Within DFT-r2SCAN, Sr4Sn5Ge2 (space group P2/m) is found to have an energy above the ground-state hull of 54 meV atom⁻¹, a cohesive energy E$_c$ of 3.42 eV per atom, an electronic density of states at the Fermi level N(E$_F$) of 0.43 per eV per atom, an unrenormalized Sommerfeld coefficient γ$_0$ of 11.2 mJ/(mol K²), a volumetric mass density of 5.40 g/cc and a formation enthalpy with spin-orbit coupling of -0.578 eV per atom. Within r2SCAN+rVV10, AuIn$_2$Te (space group R$\bar{3}$m) is found to have an energy above the ground-state hull of 76 meV atom⁻¹, a cohesive energy E$_c$ of 3.18 eV per atom, an electronic density of states at the Fermi level N(E$_F$) of 0.37 per eV per atom, an unrenormalized Sommerfeld coefficient γ$_0$ of 3.48 mJ/(mol K²), a volumetric mass density of 8.94 g/cc and a formation enthalpy with spin-orbit coupling of -0.270 eV per atom. Within DFT-r2SCAN, La$_2$Ir$_4$Ga$_3$Ge (space group P$\bar{4}$m2) is found to have an energy above the ground-state hull of 27 meV atom⁻¹, a cohesive energy E$_c$ of 5.69 eV per atom, an electronic density of states at the Fermi level N(E$_F$) of 0.53 per eV per atom, an unrenormalized Sommerfeld coefficient γ$_0$ of 12.5 mJ/(mol K²), a volumetric mass density of 11.66 g/cc and a formation enthalpy with spin-orbit coupling of -0.805 eV per atom. Ni$_7$ZnAs$_2$ (space group I4/mmm) was studied in DFT-r2SCAN, where its energy above the ground-state hull equals 29 meV atom⁻¹, its cohesive energy E$_c$ equals 4.15 eV per atom, its electronic density of states at the Fermi level N(E$_F$) equals 0.49 per eV per atom, its unrenormalized Sommerfeld coefficient γ$_0$ equals 11.5 mJ/(mol K²) and its volumetric mass density equals 8.46 g/cc.